Calculated properties

Q: What does r2SCAN+rVV10 shifted to the HSE06 gap give for PuY3Rb3S8 [R-3m]?
A: The calculated onset above band gap is 0.20 eV, the onset of direct absorption at 10 per μm is 4.06 eV, the direct absorption at 589 nm is 0.00 per μm and the efficiency of an ideal solar cell 0.5 μm thick by direct absorption is 16.1 %.

Task: estimate the r2SCAN+rVV10 shifted to the HSE06 gap result for C30H8F10N4 [P-1].
Answer: calculated onset above band gap 0.01 eV, onset of direct absorption at 10 per μm 2.13 eV and efficiency of an ideal solar cell 0.5 μm thick by direct absorption 26.6 %

Task: estimate the r2SCAN+rVV10 shifted to the HSE06 gap result for AmCuCl6 [C2/m].
Answer: calculated onset above band gap 0.60 eV, onset of direct absorption at 10 per μm 2.10 eV and efficiency of an ideal solar cell 0.5 μm thick by direct absorption 17.9 %

Q: What does r2SCAN shifted to the HSE06 gap give for BiY6O12 [R-3]?
A: The calculated onset above band gap is 0.00 eV, the onset of direct absorption at 10 per μm is 1.70 eV and the efficiency of an ideal solar cell 0.5 μm thick by direct absorption is 31.4 %.

Task: estimate the r2SCAN+rVV10 shifted to the HSE06 gap result for HfHg3O2F6 [R-3m].
Answer: calculated onset above band gap 1.27 eV, onset of direct absorption at 10 per μm 4.89 eV, direct absorption at 589 nm 0.00 per μm and efficiency of an ideal solar cell 0.5 μm thick by direct absorption 1.4 %